Calculated properties

* WMoSe4 (Cmm2): GFN1-xTB (tight binding) (remark: doubtful: it relaxed to a cell whose proportions differ from the given one's by over 8%) unit cell volume 233.7 Å³, number of formula units Z 2